{"formula": "SrCu2AlS4", "sg": "I-42m", "xc": "DFT-r2SCAN", "states at the Fermi level per eV per atom of its element (Sr 4d)": 0.036, "states at the Fermi level per eV per atom of its element (Cu 3d)": 0.59, "states at the Fermi level per eV per atom of its element (Al 3p)": 0.039, "states at the Fermi level per eV per atom of its element (S 3p)": 0.33}